crystal, symmetry, system, theory, intragrain lattice thermal conductivity along a for a grain size of 100 nm [W/(m·K)], lattice thermal conductivity κ_L of an individual 100 nm crystallite along the b axis [W/(m·K)], lattice thermal conductivity along the c axis within a single 100 nm grain [W/(m·K)]
Mg2SnSiN4, I-42m, at 300 K, r²SCAN, 22, 22, 14
Ca2AlSbO6, P2_1/c, for T = 600 K, r²SCAN, 3.4, 3.3, 3.4
Eu2GeOsO8, C2, for T = 300 K, r²SCAN, 3.2, 2.2, 3.2
Mg2MnF6, P-31m, for T = 300 K, r²SCAN+U, 6.6, 6.6, 5.1